DFT results

Calculations on CoAl2F9 (C2/m) with r2SCAN+U shifted to the HSE06 gap yield a refractive index at 589 nm for light polarized at 33° to a of 1.43, a refractive index at 589 nm at 33° to the c axis of 1.46 and an index of refraction at 589 nm along a principal axis tilted 3° from b of 1.46.
Calculations on the (10-11) surface of Y3CuSiS7 (P63) with r2SCAN (remark: may be polar) yield a surface energy of 0.83 J/m².
With r2SCAN+rVV10, we obtain for TaCuS₃ (Pnma, no. 62) a magnetization M of 0.00 μ_B/atom.
With HSE06, we obtain for PbRb₂Se₂O₈ (R-3m, no. 166) a computed lowest direct band-gap energy E_dir of 5.676 eV, a polycrystalline shear modulus in the Voigt-Reuss-Hill approximation of 16.53 GPa, a Young's modulus E in the Hill approximation of 43.02 GPa, an elastic stiffness c11 of 60.26 GPa, an elastic stiffness c12 of 31.09 GPa and an elastic stiffness c13 of 20.27 GPa.
Calculations on Na3AuO2 (P42/mnm) with r2SCAN yield a compression modulus of 44 GPa.
Calculations on SrNiSn3 (I4mm) with r2SCAN yield a resistivity ρ_a at T = 300 K of 20 μΩ-cm and an electrical resistivity along the c axis at 300 K of 25 μΩ-cm.
Calculations on Al₅PtFe₄ (P4/mmm, no. 123) with r2SCAN yield a second-order elastic constant C11 of 159 GPa, a second-order elastic constant C12 of 81.5 GPa, a second-order elastic constant C13 of 103 GPa, a second-order elastic constant C33 of 227 GPa, a second-order elastic constant C44 of 114 GPa and a second-order elastic constant C66 of 137 GPa.
With r2SCAN, we obtain for K₂CdO₁₀Se₂ (P-1, no. 2) a density of states effective mass for electrons of 11 m₀, a conduction-band effective DOS at 300 K of 8.8e+20 cm⁻³, an energy difference from the first conduction band to the next with the same spin of 0.01 eV, an energy separation to the opposite-spin conduction band minimum of 1.56 eV, a m_h* of 8.7 m₀ and a hole DOS effective mass of 5.3 m₀.